CoCuIn3 (space group P3m1)
functional: SevenNet-0 (machine-learned potential)
unit cell volume: 93.19 Å³
number of formula units Z: 1

α-cobalt
functional: GGA-PBE
conventional cell volume: 21.59 Å³
number of atoms in the cell: 2
volume per atom: 10.80 Å³